Simulation summary

compound & symmetry & case & theory & result \\
\hline
alpha-zirconium & P6$_3$/mmc & at 6 GPa & PBEsol & ρλ figure of merit for basal-plane transport 12.99 10⁻¹⁶ Ω m²; ρλ product along [001] 8.357 10⁻¹⁶ Ω m² \\
Al$_3$CoCu & P3m1 & - & PBEsol & ρλ figure of merit for basal-plane transport 13.18 10⁻¹⁶ Ω m²; ρλ product along [001] 24.42 10⁻¹⁶ Ω m²; Poisson's ratio (Hill) 0.231; polycrystalline longitudinal sound velocity 7.160 km/s; polycrystalline transverse sound velocity 4.234 km/s; Debye temperature from elastic constants 581.9 K \\